r2SCAN+rVV10 with HSE06 band edges predicts that Ca_{Bi} in Ca₂Bi₂Se₅ (P3̄m1, #164) (in the growth limit that most favours this defect) has a formation energy at the VBM for charge state 0 of 0.80 eV and a formation energy at the VBM for charge state -1 of 0.81 eV.

r2SCAN+rVV10 with HSE06 band edges gives F_{Se} in BaSe₃ (barium triselenide) (P4̄2₁m, #113) (Wyckoff position 4e (0.19, 0.69, 0.48), at the chemical potential limit most favorable to the defect) a formation energy at the VBM for charge state +1 of 1.12 eV, a formation energy at the VBM for charge state 0 of 1.56 eV and a formation energy at the VBM for charge state -1 of 2.28 eV.

r2SCAN with HSE06 band edges predicts that Ce_{La} in LaTmO₃ (Pnma, #62) (in the growth limit that most favours this defect) has a formation energy at the VBM for charge state +1 of -2.71 eV, a formation energy at the VBM for charge state 0 of 0.17 eV and a formation energy at the VBM for charge state -1 of 5.84 eV.

r2SCAN with HSE06 band edges gives O_{P} in IrP₂ (iridium diphosphide) (P2₁/c, #14) (Wyckoff position 4e (0.34, 0.62, 0.13), at the chemical potential limit most favorable to the defect) (remark: further charges may be stable) a formation energy at the VBM for charge state +1 of 1.06 eV, a formation energy at the VBM for charge state 0 of 1.84 eV, a formation energy at the VBM for charge state -1 of 3.04 eV and a formation energy at the VBM for charge state -3 of 5.83 eV.

r2SCAN with HSE06 band edges predicts that Rb_{Dy} in RbDyO₂ (R3̄m, #166) (in the growth limit that most favours this defect) (remark: further charges may be stable) has a formation energy at the VBM for charge state -1 of 3.91 eV and a formation energy at the VBM for charge state -2 of 5.58 eV.

r2SCAN with HSE06 band edges gives Eu_{Ca} in Ca₃Ga₂P₄ (C2/c, #15) (Wyckoff position 4e (0, 0.1, 0.25), at the chemical potential limit most favorable to the defect) a formation energy at the VBM for charge state +2 of 0.77 eV, a formation energy at the VBM for charge state +1 of -0.06 eV, a formation energy at the VBM for charge state 0 of 0.11 eV and a formation energy at the VBM for charge state -1 of 1.91 eV.

r2SCAN with HSE06 band edges gives Mn on Sc's site in Y2ScInS6 (R3) (in the growth that favours it most) a formation energy at the VBM for charge state -1 of 1.67 eV.

r2SCAN+rVV10 with HSE06 band edges predicts that Hg_{Cd} in ordered Hg₀.₇₅Cd₀.₂₅S (Pmn2₁, #31) (in the growth limit that most favours this defect) has a formation energy at the VBM for charge state +2 of 0.10 eV and a formation energy at the VBM for charge state 0 of 0.07 eV.

r2SCAN with HSE06 band edges gives interstitial H in rutile ZnF2 (P42/mnm) (in the growth that favours it most) a formation energy at the VBM for charge state +1 of -2.46 eV and a formation energy at the VBM for charge state -1 of 7.73 eV.

r2SCAN with HSE06 band edges gives v_{O} in BaMg(CO₃)₂ (barium magnesium carbonate) (R3̄, #148) (in the growth limit that most favours this defect) a formation energy at the VBM for charge state +2 of -2.32 eV, a formation energy at the VBM for charge state +1 of -0.26 eV, a formation energy at the VBM for charge state 0 of 2.26 eV, a formation energy at the VBM for charge state -1 of 7.75 eV and a formation energy at the VBM for charge state -2 of 14.06 eV.

r2SCAN+rVV10 with HSE06 band edges gives Ba_{Sr} in rock-salt strontium selenide (in the growth limit that most favours this defect) a formation energy at the VBM for charge state 0 of 0.28 eV.

r2SCAN with HSE06 band edges predicts that Al_{Zn} in cubic spinel zinc indate (in the growth limit that most favours this defect) (remark: further charges may be stable) has a formation energy at the VBM for charge state +1 of -2.36 eV.

r2SCAN+rVV10 with HSE06 band edges predicts that v_{S} in orthorhombic palladium disulfide (in the growth limit that most favours this defect) (remark: further charges may be stable) has a formation energy at the VBM for charge state -2 of 3.52 eV and a formation energy at the VBM for charge state -3 of 4.83 eV.

r2SCAN with HSE06 band edges gives Cl on O's site in ε-Ag2V4O11 (C2/m) (site 4i at 0.18 0 0.02, in equilibrium with the phases into which the crystal would decompose) (remark: further charges may be stable) a formation energy at the VBM for charge state 0 of 1.71 eV.

r2SCAN with HSE06 band edges gives interstitial O in GeSi3O8 (P3221) (in the growth that favours it most) a formation energy at the VBM for charge state +2 of 2.38 eV, a formation energy at the VBM for charge state +1 of 1.83 eV, a formation energy at the VBM for charge state 0 of 3.22 eV, a formation energy at the VBM for charge state -1 of 6.87 eV and a formation energy at the VBM for charge state -2 of 11.50 eV.

r2SCAN with HSE06 band edges gives N on O's site in Tl2(IO3)3 (P-1) (site 2i at 0.47 0.62 0.81, in equilibrium with the phases into which the crystal would decompose) (remark: further charges may be stable) a formation energy at the VBM for charge state +3 of 1.53 eV, a formation energy at the VBM for charge state +2 of 1.99 eV, a formation energy at the VBM for charge state +1 of 3.71 eV, a formation energy at the VBM for charge state 0 of 5.24 eV and a formation energy at the VBM for charge state -1 of 6.87 eV.

r2SCAN with HSE06 band edges predicts that Mg_{Cu} in delafossite copper gallium oxide (in the growth limit that most favours this defect) (remark: further charges may be stable) has a formation energy at the VBM for charge state +1 of 1.40 eV and a formation energy at the VBM for charge state 0 of 3.78 eV.

r2SCAN with HSE06 band edges predicts that Hᵢ in BaHf₂O₅ (C2/m, #12) (in the growth limit that most favours this defect) has a formation energy at the VBM for charge state +1 of -2.10 eV and a formation energy at the VBM for charge state -1 of 5.49 eV.

r2SCAN with HSE06 band edges gives Co on Al's site in Al3BC3 (P63cm) (site 6c at 0.35 0 0.89, in the growth that favours it most) a formation energy at the VBM for charge state +2 of 3.06 eV, a formation energy at the VBM for charge state +1 of 3.05 eV, a formation energy at the VBM for charge state 0 of 3.48 eV, a formation energy at the VBM for charge state -1 of 4.33 eV, a formation energy at the VBM for charge state -2 of 6.45 eV and a formation energy at the VBM for charge state -3 of 9.31 eV.

r2SCAN+rVV10 with HSE06 band edges gives Teᵢ in Hg₂BeTe₃ (Cmc2₁, #36) (in the growth limit that most favours this defect) a formation energy at the VBM for charge state +2 of 1.71 eV, a formation energy at the VBM for charge state +1 of 1.77 eV, a formation energy at the VBM for charge state 0 of 1.93 eV, a formation energy at the VBM for charge state -1 of 3.88 eV and a formation energy at the VBM for charge state -2 of 4.79 eV.

r2SCAN with HSE06 band edges predicts that Sr on Ag's site in Ag2GaAlO4 (P-3m1) (in equilibrium with the phases into which the crystal would decompose) has a formation energy at the VBM for charge state +1 of 2.78 eV and a formation energy at the VBM for charge state 0 of 5.15 eV.

r2SCAN+rVV10 with HSE06 band edges predicts that S_{Se} in BaAsSe₃ (P2₁/c, #14) (Wyckoff position 4e (0.13, 0.19, 0.95), at the chemical potential limit most favorable to the defect) (remark: further charges may be stable) has a formation energy at the VBM for charge state 0 of 0.00 eV.

r2SCAN+rVV10 with HSE06 band edges predicts that N_{Se} in ordered Sr₀.₅Ca₀.₅Se (P4/nmm, #129) (2c site at fractional coordinates (0.25, 0.25, 0.87), growth optimized for forming this defect) (remark: further charges may be stable) has a formation energy at the VBM for charge state +2 of 1.54 eV, a formation energy at the VBM for charge state +1 of 1.87 eV, a formation energy at the VBM for charge state 0 of 2.07 eV and a formation energy at the VBM for charge state -1 of 3.33 eV.

r2SCAN with HSE06 band edges gives Mg_{Sc} in pyrochlore scandium disilicate (in the growth limit that most favours this defect) (remark: further charges may be stable) a formation energy at the VBM for charge state 0 of 1.39 eV and a formation energy at the VBM for charge state -1 of 2.35 eV.